Calculated properties

crystal & space group & theory & bulk resistivity times mean free path along the axis where the product is largest [×10⁻¹⁶ Ω m²] \\
\hline
Ca1 Co1 Y2 & P4/mmm & r2SCAN & 384 \\
Ba2 Ni1 & P6₃mc & r2SCAN+rVV10 & 42.8 \\